Computed values

MACE-MPA-0 (machine-learned potential) predicts that cubic SnPt (space group Pm-3m, No. 221) has a unit cell volume (Z = 1) of 38.78 Å³.
GFN1-xTB (tight binding) gives GeC (space group P3m1) (remark: doubtful: it relaxed to a cell whose proportions differ from the given one's by over 8%) a unit-cell volume (6 atoms) of 79.18 Å³.
r2SCAN gives ZnHgSTe (space group P3m1) a unit-cell volume of 109.0 Å³, a number of formula units Z of 1 and a volume per atom of 27.25 Å³.
HSE06 gives rhombohedral ZnAuNiY (space group R3m, No. 160) a unit cell volume (hexagonal axes) of 221.3 Å³, a number of atoms in the cell of 12 and a volume per atom of 18.45 Å³.
HSE06 gives orthorhombic sodium bifluoride (space group Pnnm, No. 58) a volume of the conventional unit cell of 90.48 Å³ and a number of atoms in the cell of 8.
r2SCAN gives tetragonal NiCu2BS4 (space group I-4, No. 82) a cell volume of 248.6 Å³, a number of atoms in the cell of 16 and a volume per atom of 15.54 Å³.
PBEsol predicts that hexagonal AuPt (space group P-6m2, No. 187) has a volume of the conventional unit cell of 32.02 Å³, a number of atoms in the cell of 2 and a volume per atom of 16.01 Å³.
PBEsol gives orthorhombic Y2Si2CN6 (space group Immm, No. 71) a volume of the conventional unit cell of 349.8 Å³ and a number of formula units Z of 2.
OFR2 predicts that rhombohedral MoNaCl6 (space group R-3, No. 148) has a unit cell volume (hexagonal axes, Z = 3) of 572.6 Å³.
r2SCAN gives Al2B (space group P-3m1) a volume of the unit cell (6 atoms) of 75.37 Å³.
r2SCAN+D3 gives zircon-type yttrium chromate(V) (remark: D3 may have made this false) a cell volume V (24 atoms) of 313.7 Å³.
r2SCAN+rVV10 predicts that Cu2WSe4 (space group I-42m) has a cell volume of 328.7 Å³, a number of atoms in the cell of 14 and a volume per atom of 23.48 Å³.
PBEsol predicts that trigonal InVSbF6 (space group P3, No. 143) (remark: doubtful: two programs disagree under PBEsol) has a unit cell volume (9 atoms) of 157.5 Å³.
r2SCAN+rVV10 gives monoclinic AlHgCsTe3 (space group C2/m, No. 12) a conventional cell volume of 902.9 Å³ and a number of formula units Z of 4.
PBEsol predicts that cubic lithium fluoride (space group Fm-3m, No. 225) has a unit cell volume of 64.37 Å³, a number of atoms in the cell of 8 and a volume per atom of 8.046 Å³.
PET-OMAD-S (machine-learned potential) predicts that monoclinic AlIn3N2SbP (space group Cm, No. 8) has a volume of the conventional unit cell (16 atoms) of 328.4 Å³ and a volume per atom of 20.52 Å³.
GFN1-xTB (tight binding) gives Al8As7P (space group Pmm2) a unit cell volume of 345.7 Å³, a number of formula units Z of 1 and a volume per atom of 21.61 Å³.
PET-OMat-S (machine-learned potential) predicts that hexagonal Hf2Ba2As3Br3 (space group P-6m2, No. 187) has a conventional cell volume of 292.1 Å³, a number of atoms in the cell of 10 and a volume per atom of 29.21 Å³.
LDA predicts that orthorhombic Zn3CTe (space group Pmmm, No. 47) has a volume of the unit cell (5 atoms) of 81.81 Å³.
PBEsol gives tetragonal Ni2LaN4 (space group I4_1/a, No. 88) a conventional cell volume of 313.6 Å³, a number of atoms in the cell of 28 and a volume per atom of 11.20 Å³.
PBE predicts that trigonal Pb2CdTe3 (space group P-3m1, No. 164) has a unit cell volume of 197.0 Å³ and a number of atoms in the cell of 6.
r2SCAN+rVV10 predicts that monoclinic Rh3BiS6 (space group P2_1, No. 4) has a unit cell volume of 1486 Å³ and a number of formula units Z of 8.
PBE+U predicts that hexagonal CrInZn2O5 (space group P6_3/mmc, No. 194) has a unit cell volume of 222.7 Å³, a number of formula units Z of 2 and a volume per atom of 12.37 Å³.
MACE-MPA-0 (machine-learned potential) gives epsilon-dititanium nitride (space group P4_2/mnm, No. 136) a volume of the unit cell (Z = 2) of 73.85 Å³.